DFT results

With revPBE+D3, we obtain for pyrite-type NiS₂ (Pa3̄, no. 205) (remark: D3 may have made this false) a unit cell volume (12 atoms) of 169.0 Å³ and a volume per atom of 14.08 Å³.

Calculations on LaFeIrSn₂ (I4̄m2, no. 119) with DFT-r2SCAN (remark: not the ground state) yield a unit cell volume of 224.0 Å³ and a number of formula units Z of 2.

With PET-OMat-S (machine-learned potential), we obtain for ZrGaSe (P4/nmm) a unit cell volume (6 atoms) of 117.3 Å³ and a volume per atom of 19.55 Å³.

With optB88-vdW, we obtain for LuYO3 (P3m1) a unit cell volume of 66.72 Å³ and a number of atoms in the cell of 5.